Simulation summary

crystal; symmetry; case; functional; result
Fe14GaGe; Cmmm; (111) surface, ending in Fe7Ge over Fe7Ga and, on the other side, ending in Fe7Ga over Fe7Ge; DFT (r2SCAN); "mean specific surface energy 2.17 J/m2; average isotropic surface stress (positive = tensile) 2.0 N/m"
titanium digermanide (TiGe₂); P6₂22; (101̄0)-oriented surface, Ti-terminated, with 2 Ge beneath and, on the other side, terminated by 2 Ge, with Ge beneath; DFT (r2SCAN); "mean specific surface energy 1.47 J/m2; average isotropic surface stress (positive = tensile) 0.6 N/m"
HoIr₂(100) surface; Fd3̄m; Ho-terminated, with 2 Ir beneath and, on the other side, terminated by 2 Ir, with Ho beneath; DFT (r2SCAN); "mean specific surface energy 2.26 J/m2; average isotropic surface stress (positive = tensile) 2.5 N/m"
Ti2AlN; R3m; (0001) surface, ending in Al over Ti and N and, on the other side, ending in Ti over N; DFT (r2SCAN); "mean specific surface energy 2.37 J/m2; average isotropic surface stress (positive = tensile) 1.7 N/m"
B2 OsAl(100) surface; -; Os-terminated, with Al beneath and, on the other side, Al-terminated, with Os beneath; DFT (r2SCAN); "mean specific surface energy 2.92 J/m2; average isotropic surface stress (positive = tensile) -0.3 N/m"
Cu2CdSnTe2S2; Fmm2; (111) surface, ending in half a plane of S over Cu and, on the other side, ending in half a plane of S over Cd; r2SCAN+rVV10; "mean specific surface energy 0.57 J/m2; average isotropic surface stress (positive = tensile) 0.5 N/m"
copper ditelluride (CuTe₂); Pa3̄; (210)-oriented surface, terminated by a half-occupied layer of Te, with Cu, 2 Te and Cu beneath; DFT (r2SCAN); "mean specific surface energy 0.26 J/m2; average isotropic surface stress (positive = tensile) 0.8 N/m"
SrCu2GeS4; P3221; (10-10) surface, ending in S over Ge and, on the other side, ending in S over Cu; DFT (r2SCAN); "mean specific surface energy 0.60 J/m2; onset of empty surface states below the bulk CB edge 0.17 eV; average isotropic surface stress (positive = tensile) 0.2 N/m"
YPtP(101̄1) surface; P6̄m2; Pt-terminated, with Y beneath and, on the other side, P-terminated, with Y beneath; DFT (r2SCAN); "mean specific surface energy 1.22 J/m2; average isotropic surface stress (positive = tensile) 0.5 N/m"
Li₄Si₂H(001) surface; Cmmm; LiSi₂-terminated, with Li₃H beneath and, on the other side, Li₃H-terminated, with LiSi₂ beneath; DFT (r2SCAN); "mean specific surface energy 0.84 J/m2; average isotropic surface stress (positive = tensile) 0.2 N/m"
Cu₂HgGeSe₂S₂(001) surface; C2; Hg-terminated, with Se beneath and, on the other side, Se-terminated, with Cu beneath; DFT (r2SCAN); "mean specific surface energy 0.51 J/m2; average isotropic surface stress (positive = tensile) 1.0 N/m"
ZrRuIrGa(111) surface; F4̄3m; terminated by a half-occupied layer of Ru, with Zr beneath and, on the other side, terminated by a half-occupied layer of Ru, with Ga beneath; DFT (r2SCAN); "mean specific surface energy 2.64 J/m2; average isotropic surface stress (positive = tensile) 2.6 N/m"
La₂PdPt(001) surface; Amm2; La-terminated, with Pd beneath and, on the other side, La-terminated, with Pt beneath; DFT (r2SCAN); "mean specific surface energy 0.79 J/m2; average isotropic surface stress (positive = tensile) 1.6 N/m"
Y₅AlTe₄(100) surface; I4/m; YTe-terminated, with YAl beneath and, on the other side, Te-terminated, with Y beneath; r2SCAN+rVV10; "mean specific surface energy 0.84 J/m2; average isotropic surface stress (positive = tensile) 0.8 N/m"
Ni2W(CN)8; I4/mcm; (112) surface, ending in C2N2 over Ni2W2 and, on the other side, ending in 2 C over 2 N; DFT (r2SCAN); "mean specific surface energy 0.69 J/m2; onset of empty surface states below the bulk CB edge 1.05 eV; average isotropic surface stress (positive = tensile) 0.6 N/m"
Ag3Ga2AlSe6; I-4; (103) surface, ending in 3 Ag over 3 Se, 3 Ag, 3 Se and GaAl2 and, on the other side, ending in 3 Se over 3 Ga; DFT (r2SCAN); "mean specific surface energy 0.36 J/m2; average isotropic surface stress (positive = tensile) 0.0 N/m"
Ag₂Al₂TeS₃(201̄) surface; C2; S-terminated, with Al beneath and, on the other side, Ag-terminated, with S beneath; DFT (r2SCAN); "mean specific surface energy 0.44 J/m2; average isotropic surface stress (positive = tensile) -0.3 N/m"
PrMnB₄(010) surface; Pbam; terminated by 2 B, with Pr beneath; DFT (r2SCAN); "mean specific surface energy 2.22 J/m2; average isotropic surface stress (positive = tensile) 0.6 N/m"
FeSi₄P₄(001) surface; P1; terminated by a half-occupied layer of Si, with P, Si and P beneath and, on the other side, terminated by a half-occupied layer of Si, with P and Si beneath; DFT (r2SCAN); "mean specific surface energy 1.55 J/m2; average isotropic surface stress (positive = tensile) 2.3 N/m"
AgZn₃GaS₅(021) surface; P1; AgZn₃GaS₄-terminated, with S beneath; DFT (r2SCAN); "mean specific surface energy 0.46 J/m2; E − E_VBM of occupied surface states 0.34 eV; average isotropic surface stress (positive = tensile) 0.1 N/m"
B2 MnNi(100) surface; Pm3̄m; Mn-terminated, with Ni beneath and, on the other side, Ni-terminated, with Mn beneath; DFT (r2SCAN); "mean specific surface energy 2.16 J/m2; average isotropic surface stress (positive = tensile) 1.4 N/m"
ordered MgTe₀.₇₅Se₀.₂₅(001) surface; P4̄m2; terminated by a half-occupied layer of Mg, with Te, Mg and Se beneath and, on the other side, terminated by a half-occupied layer of Mg, with Te, Mg, Te, Mg and Se beneath; r2SCAN+rVV10; "mean specific surface energy 0.69 J/m2; E − E_VBM of occupied surface states 0.86 eV; average isotropic surface stress (positive = tensile) -0.5 N/m"
La₄MgIr(100) surface; F4̄3m; terminated by 2 Mg, with La beneath and, on the other side, terminated by 2 Ir, with 2 La beneath; DFT (r2SCAN); "mean specific surface energy 0.89 J/m2; average isotropic surface stress (positive = tensile) 0.6 N/m"
YCu₄Au(100) surface; F4̄3m; Y-terminated, with 2 Cu beneath and, on the other side, terminated by 2 Cu, with Au beneath; DFT (r2SCAN); "mean specific surface energy 1.63 J/m2; average isotropic surface stress (positive = tensile) 1.7 N/m"
Ti3NiAl2O; Fd-3m; (100) surface, ending in 4 Ti over Ti and, on the other side, ending in Ti over 2 Al; DFT (r2SCAN); "mean specific surface energy 2.31 J/m2; average isotropic surface stress (positive = tensile) 1.1 N/m"
NiRu3Al4; Pmmm; (001) surface, ending in NiAl over Ru and, on the other side, ending in Ru over Al; DFT (r2SCAN); "mean specific surface energy 2.49 J/m2; average isotropic surface stress (positive = tensile) 3.0 N/m"
Ga3AlSb4; P-43m; (210) surface, ending in half a plane of Ga over half a plane of Sb, Ga (out of GaAl) and 2 Sb and, on the other side, ending in Al (out of GaAl) over half a plane of Sb, half a plane of Ga and 2 Sb; r2SCAN+rVV10; "mean specific surface energy 0.86 J/m2; average isotropic surface stress (positive = tensile) 0.4 N/m"
LaRu₄Sb₁₂(110) surface; Im3̄; terminated by a half-occupied layer of Sb, with Sb beneath and, on the other side, terminated by a half-occupied layer of Sb, with Ru₂Sb₂ beneath; DFT (r2SCAN); "mean specific surface energy 1.07 J/m2; average isotropic surface stress (positive = tensile) 0.4 N/m"
AlB2-type vanadium diboride(0001) surface; P6/mmm; V-terminated, with 2 B beneath and, on the other side, terminated by 2 B, with V beneath; DFT (r2SCAN); "mean specific surface energy 3.49 J/m2; average isotropic surface stress (positive = tensile) 2.7 N/m"
AgCuZnGeTe₄(101) surface; I4̄; terminated by a half-occupied layer of Zn, with Te beneath; r2SCAN+rVV10; "mean specific surface energy 0.48 J/m2; average isotropic surface stress (positive = tensile) 0.0 N/m"
Cu4CdZnSn2S8; P-42m; (110) surface, ending in Cu4S4 over CdZnSn2S4 and, on the other side, ending in CdZnSn2S4 over Cu4S4; DFT (r2SCAN); "mean specific surface energy 0.53 J/m2; average isotropic surface stress (positive = tensile) 0.5 N/m"
B2 MgAu(111) surface; -; Au-terminated, with Mg beneath and, on the other side, Mg-terminated, with Au beneath; DFT (r2SCAN); "mean specific surface energy 1.09 J/m2; average isotropic surface stress (positive = tensile) 0.9 N/m"